DFT results

TiPd5Au2 (I4/mmm) was studied in r2SCAN, where its V_zz(Ti) equals -0.56 ×10²¹ V/m², its asymmetry parameter of the electric field gradient at Ti equals 0.00, its absolute value of the nuclear quadrupole coupling constant of titanium equals 3.33 MHz and its highest-frequency Ti NQR line equals 0.714 MHz. C substituting for N in Na5MoNO4 (Cmcm) (1 in 4) was studied in LDA, where its total spin moment per cell equals 1 μB. Within r2SCAN+U, K3Zn2NiF9 (P-3m1) is found to have a formation energy relative to the convex hull of 2 meV/atom and a ρ of 4.03 g/cc. Within r2SCAN, La2MnAgN (P4/mmm) is found to have an absolute value of the nuclear quadrupole coupling constant of manganese of 123 MHz, a highest-frequency Mn NQR line of 36.8 MHz, a V_zz(Ag) of 1.97 ×10²¹ V/m², an asymmetry parameter of the electric field gradient at Ag of 0.00, a V_zz(N) of -0.23 ×10²¹ V/m² and an asymmetry parameter of the electric field gradient at N of 0.00. Within r2SCAN+rVV10, RbCeSe2 (R-3m) is found to have a modulus of rigidity (G) of 21.6 GPa, a Young's modulus E of 54.3 GPa, a Poisson's ratio σ of 0.25, a ρ of 4.84 g/cc, a bulk modulus −V(∂P/∂V) of 36.8 GPa and a universal elastic anisotropy (A_U) of 0.76. N-type carriers in ordered Ba0.5Sr1.5Si (Pmc2_1) was studied in r2SCAN+SOC (remark: The undoped crystal's own electrons and holes change the coefficient by 10 μV/K or more up to 10¹⁸ per cm³ at 600 K and up to 10¹⁹ at 900 K, and the second set's often at heavier doping and lower temperature too. Those values hang on the gap, and on giving electrons and holes the same relaxation time. r2SCAN usually makes a gap too narrow. HSE06 gives these bands a gap of 0.56 eV), where its maximum S²σ/τ at 300 K for abs(S) ≥ 100 μV/K equals 2.5 ×10¹⁰ W/(m K² s), its maximum S²σ/τ at 600 K for abs(S) ≥ 100 μV/K equals 6.6 ×10¹⁰ W/(m K² s) and its maximum S²σ/τ at 900 K for abs(S) ≥ 100 μV/K equals 16 ×10¹⁰ W/(m K² s). Within r2SCAN, Ni2IrTe4 (C2/m) is found to have a shortest Ni–Te bond length of 2.56 Å and a shortest Ir–Te bond length of 2.69 Å. KYC8O8 (P4/mcc) was studied in r2SCAN, where its energy separation ΔE to the next valence band equals 0.00 eV. Within r2SCAN+rVV10 with HSE06 band edges, Te vacancy in Cu6NbVTe8 (P-42m) (site 4n at 0.25 0.25 0.37) (remark: further charges may be stable) is found to have an unpaired-spin count for q = +1 of 1. Ti5Nb3 (Pmm2) was studied in r2SCAN, where its elastic constant C44 equals 21.3 GPa, its elastic constant C55 equals 30.3 GPa and its elastic constant C66 equals 29.0 GPa. Cr3Sn2Se6 (C2/m) was studied in r2SCAN, where its total magnetic moment per atom equals 0.9 Bohr magnetons per atom. Within r2SCAN, NaCdVO4 (Cmcm) is found to have an electron Fröhlich coupling constant of 7.07, a Frohlich coupling strength for holes of 4.94, a hole polaron stabilization energy of 213 meV, a h⁺ polaron eff. mass of 6.5 m_0 and a mean longitudinal optical phonon energy of 40 meV. Within HSE06, Rb2Li2ThS4 (C2/m) is found to have a calculated minimum vertical gap between the valence and conduction bands of 3.48 eV, a bandgap calculated with spin–orbit coupling (SOC) of 3.43 eV and a calculated min. direct gap (incl. SOC) of 3.48 eV. Within PBEsol+D3(BJ), Rb2MgCdAs2 (P-4m2) is found to have a m_e* of 0.10 m_0. Within r2SCAN+rVV10, Y2Sb (I4/mmm) is found to have a magnetic polarization J of 0.14 T and a spin polarization at E_F of -1 %. Cs2AuNbS4 (Fddd) was studied in r2SCAN+rVV10 shifted to the HSE06 gap, where its static index of refraction (electronic only) equals 2.26, its high-frequency relative permittivity equals 5.11, its refractive index at 589 nm equals 2.44, its long-wavelength refractive-index anisotropy equals 0.186, its optical anisotropy Δn (589 nm) equals 0.211 and its direct optical absorption onset E_onset at 1 μm⁻¹ equals 2.72 eV.